Calculated properties

When Sc2 Se1 (P6₃mc) is calculated with MACE-MPA-0 (machine-learned potential), the frequency of the lowest Γ-point optical mode (negative values denote imaginary frequencies) is 59.27 1/cm.